At the WC level, Cu₄Zn₂Sn₂TeS₅Se₂ in P1 (two dopants in close proximity) (remark: doubtful: it includes the strain energy of another functional's geometry) shows a pair binding energy (negative = bound) of 0.070 eV.